Calculated properties

BaO6Te2 in Cmcm was studied in r²SCAN, where its hole effective mass along the a axis equals 1.0 m_0 and its hole eff. mass (c direction) equals 4.8 m_0.
Within r2SCAN+U, Mn2O8SrV2 in I41cd is found to have a shear modulus of elasticity of 38.6 GPa, a Young's modulus of elasticity of 100 GPa, a Poisson's ratio of 0.30, a crystallographic density Dx of 4.23 g/cm3, a bulk modulus under hydrostatic loading of 81.8 GPa and a universal anisotropy index A^U of 0.03.